Calculated properties

Q: What does r²SCAN give for chalcopyrite AIS?
A: The unit cell volume (16 atoms) is 393.9 Å³.

Q: What does r²SCAN give for Zr7Ir3 [P6_3mc, #186]?
A: The unit cell volume is 423.8 Å³, the number of formula units Z is 2 and the volume per atom is 21.19 Å³.

Task: estimate the GGA-PBEsol result for InGaN2 [P-4m2, #115].
Answer: unit cell volume 53.11 Å³, number of formula units Z 1 and volume per atom 13.28 Å³

Q: What does GGA-PBEsol give for La2Ni3Pd4 [Fmmm, #69]?
A: The unit cell volume is 594.7 Å³ and the number of formula units Z is 4.

Q: What does GGA-PBEsol give for CuAl4 [P-6m2, #187]?
A: The unit cell volume (10 atoms) is 150.9 Å³.

Q: What does r²SCAN give for Ni3AuC [Pm-3m, #221]?
A: The unit cell volume (5 atoms) is 55.30 Å³.

Q: What does EAM (force field) give for FePdCo2 [P4/mmm, #123]?
A: The unit cell volume (4 atoms) is 49.49 Å³.

Q: What does vdW-DF3-opt1 give for CaPtGe2 [R-3m, #166]?
A: The unit cell volume (hexagonal axes, Z = 3) is 235.2 Å³.

Task: estimate the r²SCAN result for defect chalcopyrite HgIn2Te4 [I-4, #82].
Answer: unit cell volume 507.5 Å³ and number of formula units Z 2

Task: estimate the LDA result for MgZnTe2 [P3m1, #156].
Answer: unit cell volume (4 atoms) 117.4 Å³

Task: estimate the PET-OMat-S (machine-learned potential) result for LiMnAs [P4/nmm, #129].
Answer: unit cell volume 94.01 Å³ and number of atoms in the cell 6

Task: estimate the CHGNet 0.3.0 (machine-learned potential) result for Ga4SbAs3 [P-43m, #215].
Answer: unit cell volume 202.7 Å³ and number of formula units Z 1

Q: What does r²SCAN give for Ga2SiS [I-42d, #122]?
A: The unit cell volume is 344.3 Å³ and the number of atoms in the cell is 16.

Q: What does r2SCAN+rVV10 give for Cu2SiTe3 [Cc, #9]?
A: The unit cell volume is 614.4 Å³ and the number of atoms in the cell is 24.

Task: estimate the PET-MAD-S 1.6 (machine-learned potential) result for Ba2GeO4 (barium orthogermanate) [I4/mmm, #139].
Answer: unit cell volume (Z = 2) 208.2 Å³

Task: estimate the HSE06+D3 result for type-I clathrate Ba4Cu3Ge20.
Answer: unit cell volume 1172 Å³ and number of formula units Z 2